crystal; symmetry; theory; result
orthorhombic ordered Hf0.25Ti0.75In; Pmma, no. 51; r2SCAN; "convex hull distance ΔE_hull 22 meV per atom; atomisation energy per atom 3.99 eV/atom; DOS at E_F 0.61 per eV per atom; γ_band 2.90 mJ/(mol K²); density 8.16 g cm⁻³; formation enthalpy with spin-orbit coupling -0.243 eV/atom"
tetragonal Ca1 Ge2 Mn1 Pd1; I-4m2, no. 119; r2SCAN; "convex hull distance ΔE_hull 0.0 meV per atom; atomisation energy per atom 4.07 eV/atom; DOS at E_F 0.30 per eV per atom; γ_band 3.50 mJ/(mol K²); density 6.20 g cm⁻³"
Zr2IrGa8; P4/mmm; r2SCAN; "convex hull distance ΔE_hull 17 meV per atom; atomisation energy per atom 4.25 eV/atom; DOS at E_F 0.35 per eV per atom; γ_band 8.9 mJ/(mol K²); density 8.24 g cm⁻³; formation enthalpy with spin-orbit coupling -0.500 eV/atom"
monoclinic Au1 La2 Sn2; C2/m, no. 12; r2SCAN; "convex hull distance ΔE_hull 36 meV per atom; atomisation energy per atom 4.47 eV/atom; DOS at E_F 0.40 per eV per atom; γ_band 4.70 mJ/(mol K²); density 8.37 g cm⁻³; formation enthalpy with spin-orbit coupling -0.916 eV/atom"